| Formula | Symmetry | System | Method | Remark | Result |
|---|---|---|---|---|---|
| F1 O4 P1 Sn1 | Pnma, no. 62 | - | r2SCAN+rVV10 | - | E_f -2.3 eV per atom |
| CsInI4 | P21/c | - | r2SCAN+rVV10 | - | In NQCC (absolute value) 50.7 MHz; highest ν_NQR(In) 8.37 MHz |
| Bi1 Li1 S1 Th1 | P4/nmm, no. 129 | - | r2SCAN meta-GGA | - | effective mass of electrons 0.47 m₀ |
| Cl4 Np1 O1 | I4/m, no. 87 | - | r2SCAN+rVV10 | - | specific heat capacity at constant volume cV (T = 298 K) 0.346 J g⁻¹ K⁻¹ |
| I-42d CuAlTe2(110) on F-43m ZnTe(110) | - | - | r2SCAN+rVV10 with HSE06 band edges | - | VBO (film − the substrate) 0.17 eV |
| Al1 Y2 Zn2 | Cmmm, no. 65 | - | r2SCAN meta-GGA | - | 4d orbital population per Y atom (occupied states) 2.4; band center ε_4d − EF of occupied Y states -1.83 eV; 3d orbital population per Zn atom (occupied states) 9.9; band center ε_3d − EF of occupied Zn states -7.35 eV; 3p orbital population per Al atom (occupied states) 2.6; band center ε_3p − EF of occupied Al states -1.97 eV |
| Ir1 Pd1 Te4 | P2/m, no. 10 | - | r2SCAN+rVV10 | - | dNN(Ir–Te) 2.64 Å; dNN(Pd–Te) 2.68 Å |
| Ca1 Ir1 O6 Y2 | P21/c, no. 14 | - | r2SCAN meta-GGA | - | energy above hull (E_hull) 95 meV atom⁻¹; cohesive energy per atom 6.24 eV per atom; ρ 6.66 g cm⁻³; E_form (SOC) -2.809 eV per atom; cohesive energy including spin-orbit coupling 6.18 eV per atom |
| Ca1 Mg1 Se4 Sr2 | P2/m, no. 10 | - | r2SCAN+rVV10 | - | single-crystal elastic constant C46 7.5 GPa |
| Ca1 Ga1 Ge1 H1 | P3m1, no. 156 | - | HSE06 hybrid DFT | - | calculated minimum vertical gap between the valence and conduction bands 1.78 eV |
| In4Sn3O12(001) [P-1] deposited on BaCu2Se2(001) [Pnma] | - | - | r2SCAN+rVV10 | - | work of separation W_sep 1.30 J/m^2; shortest distance across the interface 2.54 Å |
| Ba2 Cu2 Te5 U1 | C2/m, no. 12 | - | r2SCAN+rVV10 | - | electron mass 10° off the ab-plane normal 1.2 m₀; effective electron mass in the b direction 6.4 m₀; electron effective mass along a direction 10° from [100] 9.2 m₀ |
| C4H10Cl2N10Zn | C2/c | - | r2SCAN+rVV10 | - | energy above hull (E_hull) 203 meV atom⁻¹; cohesive energy per atom 4.15 eV per atom; ρ 1.94 g cm⁻³ |
| ordered Ga0.25Al0.75Sb | Pmm2, no. 25 | - | DD-RSH-CAM | - | calculated band gap 1.4 eV |
| Bi1 Sb3 Te6 | P21/m, no. 11 | missing Sb atom, site 2e at 0.58 0.25 0.64 | r2SCAN+rVV10 with HSE06 band edges | further charges may be stable | (1+/3-) CTL above the VBM 0.04 eV; (1+/3-) CTL below the CBM 0.57 eV |
| K1 P2 S6 Y1 | P-1, no. 2 | - | r2SCAN meta-GGA | - | single-crystal elastic constant C11 46.2 GPa; single-crystal elastic constant C12 17.2 GPa; single-crystal elastic constant C13 18.8 GPa; single-crystal elastic constant C22 44.8 GPa; single-crystal elastic constant C23 21.5 GPa; single-crystal elastic constant C33 30.9 GPa |